First-principles data

## InSc2YN4 [Cm]
PBEsol results
cell volume V: 394.8 Å³
number of formula units Z: 4